Simulation summary

When IrPd2In4 (I4/mmm) is calculated with DFT (r2SCAN), the plasma energy is 6.00 eV, the rms Fermi velocity ⟨v_F²⟩^(1/2) is 6.91 ×10⁵ m/s, the ρ0 × λ is 10.4 ×10⁻¹⁶ Ω m², the plasma frequency along the direction where it is lowest is 5.88 eV, the ωp,max is 6.24 eV and the ρλ product along the best axis is 10.2 ×10⁻¹⁶ Ω m².
When PaPt3 (P63/mmc) is calculated with DFT (r2SCAN), the plasma energy is 3.35 eV, the rms Fermi velocity ⟨v_F²⟩^(1/2) is 4.22 ×10⁵ m/s, the ρ0 × λ is 19.6 ×10⁻¹⁶ Ω m², the plasma frequency along the direction where it is lowest is 2.76 eV, the ωp,max is 3.61 eV and the ρλ product along the best axis is 16.7 ×10⁻¹⁶ Ω m².